Within MS-B86bl, potassium nitrite (space group No. 8) is found to have an enthalpy of formation of -0.83 eV per atom. Experimentally, it has a formation enthalpy of -370.2 kJ/mol (monoclinic, 298 K).

Fe2NbMg (space group No. 225) was studied in RPA@PBEsol (remark: doubtful: it includes the strain energy of another functional's geometry), where its enthalpy of formation equals 0.18 eV per atom.

Bi3GaIn4 (space group No. 12) was studied in r2SCAN+rVV10, where its enthalpy of formation equals 0.06 eV per atom.

Y2Ca2O5 (space group No. 62) was studied in r2SCAN meta-GGA, where its enthalpy of formation equals -3.52 eV per atom.